r²SCAN gives Y2TiPt3Ge4 in P-4m2 an Im ε_inter at ħω = 0.5 eV of 55, an Im ε_inter at ħω = 0.75 eV of 38, an Im ε_inter at ħω = 1 eV of 27, an Im ε_inter at ħω = 1.25 eV of 25, an Im ε_inter at ħω = 1.5 eV of 25 and an Im ε_inter at ħω = 2 eV of 18.

Experimentally, SnO2 (rutile, P42/mnm) has a thermal conductivity of 55 W/(m K) (in the basal plane). HSE06 predicts that anatase-type tin dioxide (temperature: 300, grain: 20) has a highest principal lattice thermal conductivity at 300 K from the Peierls–Boltzmann equation with the HSE06 hybrid functional of 28.75 W/mK, a HSE06-BTE average κ_lat at 300 K with no isotope scattering of 26.28 W/mK, a four-phonon scattering fraction for heat-carrying phonons at 300 K (BTE, HSE06) of 5.3 %, a Λ50 at 300 K (phonon BTE, HSE06) of 56.9 nm, an aa component of the lattice thermal conductivity tensor at 300 K (phonon Boltzmann equation, DFT-HSE06) of 28.75 W/mK and a κph,b (300 K, HSE06 BTE) of 28.75 W/mK.

r2SCAN+rVV10 gives BaSn2Cl6 in P-31m a V/N of 33.1 Å³ per atom.

r²SCAN gives CuCd2(PO4)2 in P-1 (at T = 600 K) a median heat-carrier MFP of 13 nm, a median phonon group velocity (heat-carrying modes) of 2.4 km s⁻¹ and a median phonon lifetime (heat-carrying modes) of 4.4 ps.